First-principles data

r2SCAN+rVV10 run on amorphous Si58C19H16O7 at 2.481 g/cm³ (remark: a learned potential made the glass) finished: k_min(300 K) in the Cahill-Pohl model = 1.3 W m⁻¹ K⁻¹, Cahill-Pohl minimum thermal conductivity at high temperature = 1.8 W m⁻¹ K⁻¹, longitudinal wave velocity = 8.26 km s⁻¹, shear sound velocity = 4.80 km s⁻¹
HSE06 run on ZnSiSbAs [C2], 3/3 superlattice finished: avg. distance from As to its 4 NNs = 2.449 Å, avg. distance from Sb to its 4 NNs = 2.586 Å
r2SCAN+rVV10 run on Y6PdBi2 [P-62m] finished: B0 = 63 GPa
r2SCAN run on Nb3B3C [Cmcm] finished: ε1 at 633 nm = -0.45, imaginary permittivity ε″ at 633 nm = 27
PET-OMat-S (machine-learned potential) run on Pb2Fe2OS2F2 [I4/mmm], -1% biaxial strain in the (001) plane (remark: without LO-TO splitting) finished: highest optical phonon frequency at Γ = 552 1/cm
r2SCAN+rVV10 run on Ba4WN4Cl2(100) surface [P21/m], terminated by Ba over N finished: energy of the lowest unoccupied surface state below the CBM = 0.30 eV, average surface stress (fxx + fyy)/2 (positive in tension) = 0.5 N/m
r2SCAN run on AgAl5S8 [P-4] finished: B0 = 49 GPa
r2SCAN run on MgPdGa3 [P21/c] finished: Pd 4d contribution to N(EF) in states per eV per Pd atom = 0.17, Ga 4s contribution to N(EF) in states per eV per Ga atom = 0.10, Ga 4p contribution to N(EF) in states per eV per Ga atom = 0.28
r2SCAN run on YPt3O6 [Cmmm] finished: free-carrier plasma frequency = 2.14 eV, rms Fermi velocity ⟨v_F²⟩^(1/2) = 2.64 ×10⁵ m/s, ρ·λ = 33.6 ×10⁻¹⁶ Ω m², min. plasma freq. = 0.95 eV, maximum plasma frequency = 3.37 eV, ρ × λ (best axis) = 14.5 ×10⁻¹⁶ Ω m²
r2SCAN run on CrNi14Al [P4/mmm] finished: average volume per atom = 10.8 Å³ per atom
r2SCAN run on Sc2Zr4Al3N3 [C2/c] finished: Sc 3d PDOS per atom integrated over occupied states = 1.7, barycentre of the filled part of the Sc 3d band referenced to the Fermi energy = -2.36 eV, Zr 4d PDOS per atom integrated over occupied states = 2.8, barycentre of the filled part of the Zr 4d band referenced to the Fermi energy = -2.64 eV, Al 3p PDOS per atom integrated over occupied states = 2.3, barycentre of the filled part of the Al 3p band referenced to the Fermi energy = -2.25 eV
PBEsol run on CoNi2Pd [P4/mmm] finished: elastic tensor component C12 = 102.8 GPa, elastic tensor component C13 = 183.6 GPa, elastic tensor component C33 = 284.9 GPa, elastic tensor component C44 = 129.2 GPa, largest on-site spin moment = 1.767 μB, magnetocrystalline anisotropy K per atom (K > 0 for an easy axis) = -0.035 meV atom⁻¹
r2SCAN run on Zr5Ge3(0001) surface [P63/mcm], terminated by half a layer of Zr over Zr3Ge3 finished: work function Φ = 3.26 eV
r2SCAN+rVV10 with HSE06 band edges run on Ba5Se4S [Immm], La_Ba, Wyckoff position 4i (0, 0, 0.4), at the chemical potential limit that most favours the defect finished: E_form at the VBM (q = +1) = -2.28 eV, E_form at the VBM (q = 0) = 0.52 eV
r2SCAN+rVV10 run on C3H2KN5O5 [P21/c] finished: principal EFG component Vzz at the K site = 1.54 ×10²¹ V/m², K quadrupolar asymmetry parameter ηQ = 0.27, magnitude of e²qQ/h at the K site = 2.25 MHz, highest pure quadrupole resonance frequency of potassium = 1.14 MHz
r2SCAN+D3(BJ)-ATM run on CdGeO3 [R-3], on the lattice of ZnGeO3 finished: static relative permittivity = 9.2
r2SCAN run on Ba3Sr7Ga4 [C2/m] finished: free-carrier plasma frequency = 0.98 eV, rms Fermi velocity ⟨v_F²⟩^(1/2) = 1.46 ×10⁵ m/s, ρ·λ = 83.9 ×10⁻¹⁶ Ω m², min. plasma freq. = 0.75 eV, maximum plasma frequency = 1.24 eV, ρ × λ (best axis) = 61.3 ×10⁻¹⁶ Ω m²
r2SCAN run on La5RhZn4 [P4/mmm] finished: unscreened Drude plasma frequency ħω_p = 3.53 eV, smallest principal value of unscreened ħω_p = 2.64 eV, first (lowest) plasmon energy = 11.63 eV, plasmonic quality factor −ε1/ε2 at 633 nm = 0.05, percentage of solar radiation absorbed by an opaque slab = 38 %, light transmittance τv of a 10 nm layer = 21 %
r2SCAN+rVV10 with HSE06 band edges run on AgGaSiSe4 [I-4], P_Si, growth conditions giving the lowest defect formation energy finished: E_form at the VBM (q = +1) = -0.47 eV, E_form at the VBM (q = 0) = 1.11 eV, E_form at the VBM (q = -1) = 2.90 eV
r2SCAN run on Ni5B2 [C2/c] finished: density = 8.26 g/cc, ΔE vs. competing phases = 0 meV atom⁻¹, crystal binding energy relative to isolated atoms = 5.35 eV per atom, Fermi-level density of states = 0.46 per eV per atom
r2SCAN run on BiCuIrO5 [Cc] finished: minimum Cu–O interatomic distance = 1.88 Å, minimum Ir–O interatomic distance = 1.88 Å, minimum Bi–O interatomic distance = 2.28 Å
r2SCAN+rVV10 run on Lu2GeBr2 [R-3m] finished: minimum Lu–Ge interatomic distance = 2.78 Å, minimum Lu–Br interatomic distance = 2.90 Å
r2SCAN+rVV10 run on C18H10F2N2O [P-1] finished: electron effective mass along a direction 16° from [111] = 3.1 m0, electron m* at 16° relative to the c axis = 7.1 m0, electron effective mass along a direction 20° from [1−10] = 28 m0
HSE06 run on interstitial chlorine segregated at the TiN(001)/Si(001) interface, areal density 1.35 × 10¹⁴ cm⁻² (remark: the contact is strongly strained; a lone dopant may differ; an idealized interface; the same calculation in r2SCAN failed its lab check) finished: energy of the interstitial configuration in the interior of silicon, measured from the primary interface site = 3.42 eV, total energy with the impurity replacing Si in the first atomic layer of Si minus that with it at the main interface site = 0.05 eV, energy at an interstitial site in the interface with respect to the main interfacial site = 0.00 eV, interstitial site energy in the bulk-like region of TiN, referenced to the main interfacial site = 10.29 eV
PBEsol run on K4Pt2Se3S [C2] finished: static relative permittivity = 10.2
r2SCAN run on Mg5CuAu6 [Immm] finished: ε1 at 633 nm = -26, imaginary permittivity ε″ at 633 nm = 16
r2SCAN+U run on 12H-Na2Ba6Mn2Ru2O17 finished: electron effective mass in the ab plane = 4.2 m0
r2SCAN run on NdInOSe2 [P4/nmm] finished: average volume per atom = 22.2 Å³ per atom
r2SCAN run on Sr3CrTi2O9 [P-3m1] finished: average volume per atom = 11.7 Å³ per atom
HSE06 run on RbLaBeSe3 [Cmcm] finished: theoretical Eg^dir = 3.19 eV, theoretical band gap including spin-orbit coupling = 3.00 eV
HSEsol run on GdSnN [P4/nmm], at a pressure of 1 GPa finished: average volume per atom = 21.5 Å³ per atom
r2SCAN+rVV10 with HSE06 band edges run on α-diarsenic tritelluride, Te_As, 4i position, fractional coordinates 0.12, 0, 0.44 (remark: further charges may be stable) finished: transition level (+/−) above Ev = 0.74 eV, transition level (+/−) below Ec = 0.02 eV